{"compound": "Pt₃Si (platinum silicide)", "space_group": "#221", "method": "DFT (PBE)", "unit cell volume (Z = 1) [Å³]": 59.80, "volume per atom [Å³]": 14.95}
{"compound": "Sc2MnFeAu8", "space_group": "I4/mmm", "method": "r2SCAN+rVV10", "unit cell volume (Z = 2) [Å³]": 412.0}
{"compound": "Ta₂CdC (tantalum cadmium carbide)", "space_group": "#194", "method": "rSCAN", "unit cell volume [Å³]": 123.9, "number of atoms in the cell": 8}
{"compound": "GaTlPAs", "space_group": "#119", "method": "DFT (PBE)", "unit cell volume (32 atoms) [Å³]": 832.0}
{"compound": "Al₄P₃Sb", "space_group": "#25", "method": "r2SCAN meta-GGA", "unit cell volume (8 atoms) [Å³]": 180.0}
{"compound": "Rb₂NaTlI₆ (rubidium sodium thallium iodide)", "space_group": "#225", "method": "r2SCAN+rVV10", "unit cell volume (40 atoms) [Å³]": 1734, "volume per atom [Å³]": 43.36}
{"compound": "BaZrWO₆ (barium zirconium tungsten oxide)", "space_group": "#149", "method": "MS1", "unit cell volume [Å³]": 145.1, "number of atoms in the cell": 9}
{"compound": "intermetallic CaAlSn", "space_group": "#194", "method": "r2SCAN meta-GGA", "unit cell volume (Z = 4) [Å³]": 311.5}
{"compound": "Li₃PdSi (lithium palladium silicide)", "space_group": "#198", "method": "r2SCAN+rVV10", "unit cell volume [Å³]": 282.8, "number of atoms in the cell": 20}
{"compound": "GaAlN2", "space_group": "P3m1", "method": "MACE-MPA-0 (machine-learned potential)", "unit cell volume [Å³]": 44.81, "number of formula units Z": 1}
{"compound": "hexagonal BaTiS3", "space_group": "P63/mmc", "method": "DFT (PBE)", "unit cell volume (Z = 2) [Å³]": 234.6}
{"compound": "ZrHfSrBaO₆", "space_group": "#47", "method": "DFT (PBE)", "unit cell volume (10 atoms) [Å³]": 146.9}
{"compound": "HgCd₂MgSSe₃", "space_group": "#6", "method": "r2SCAN meta-GGA", "unit cell volume (8 atoms) [Å³]": 219.6}
{"compound": "Zr₂AgB₃ (zirconium silver boride)", "space_group": "#164", "method": "r2SCAN meta-GGA", "unit cell volume [Å³]": 304.6, "number of atoms in the cell": 24}
{"compound": "Rb3NaRu2O8", "space_group": "P-3m1", "method": "r2SCAN meta-GGA", "unit cell volume [Å³]": 251.0, "number of formula units Z": 1, "volume per atom [Å³]": 17.93}
{"compound": "Co₃NiGe₃Si", "space_group": "#146", "method": "HSE06 hybrid DFT", "unit cell volume (hexagonal axes) [Å³]": 278.8, "number of formula units Z": 3}
{"compound": "Pt2CoAl3", "space_group": "P4/mmm", "method": "r2SCAN meta-GGA", "unit cell volume (6 atoms) [Å³]": 79.93}
{"compound": "W₈AlGe (tungsten aluminum germanide)", "space_group": "#166", "method": "DFT (PBE)", "unit cell volume (hexagonal axes) [Å³]": 474.9, "number of formula units Z": 3}
{"compound": "δ-TiH₂", "method": "r2SCAN meta-GGA", "unit cell volume [Å³]": 85.73, "number of atoms in the cell": 12}
{"compound": "Zr₂GeSiO₈", "space_group": "#82", "method": "SevenNet-l3i5 (machine-learned potential)", "unit cell volume [Å³]": 252.0, "number of formula units Z": 2}
{"compound": "Li₁₁TiP₅ (lithium titanium phosphide)", "space_group": "#8", "method": "r2SCAN meta-GGA", "unit cell volume [Å³]": 521.9, "number of atoms in the cell": 34, "volume per atom [Å³]": 15.35}
{"compound": "intermetallic Mg₅Al₉", "space_group": "#166", "method": "r2SCAN meta-GGA", "unit cell volume (hexagonal axes) [Å³]": 799.3, "number of formula units Z": 3}
{"compound": "CsMnTe₂ (cesium manganese telluride)", "space_group": "#12", "method": "r2SCAN+rVV10", "unit cell volume (16 atoms) [Å³]": 550.2}
{"compound": "intermetallic Mg₂Nb₂Sc", "space_group": "#139", "method": "SevenNet-0 (machine-learned potential)", "unit cell volume [Å³]": 199.9, "number of formula units Z": 2, "volume per atom [Å³]": 19.99}
{"compound": "K₃OCl", "space_group": "#62", "method": "r2SCAN+rVV10", "unit cell volume (Z = 4) [Å³]": 522.8}
{"compound": "Ni₂CaSrB₂N₂", "space_group": "#129", "method": "r2SCAN+rVV10", "unit cell volume (16 atoms) [Å³]": 197.0, "volume per atom [Å³]": 12.31}
{"compound": "intermetallic RhIrAgCu", "space_group": "#156", "method": "PET-MAD-S 1.6 (machine-learned potential)", "unit cell volume (Z = 1) [Å³]": 57.19}
{"compound": "cubic SnCsCl₃", "method": "HSE06+D3", "unit cell volume [Å³]": 168.2, "number of formula units Z": 1}
{"compound": "NiZn3", "space_group": "I4/mmm", "method": "vdW-DF3-opt2", "unit cell volume (8 atoms) [Å³]": 101.0, "volume per atom [Å³]": 12.62}
{"compound": "YWN₃ (yttrium tungsten nitride)", "space_group": "#15", "method": "DFT (PBEsol)", "unit cell volume (Z = 8) [Å³]": 593.3, "volume per atom [Å³]": 14.83}
{"compound": "intermetallic ScTiHf₂Pd₁₂", "space_group": "#139", "method": "SevenNet-0 (machine-learned potential)", "unit cell volume (32 atoms) [Å³]": 509.6, "volume per atom [Å³]": 15.92}
{"compound": "Sb3Te2Se2", "space_group": "C2/m", "method": "r2SCAN+rVV10", "unit cell volume (Z = 2) [Å³]": 427.6}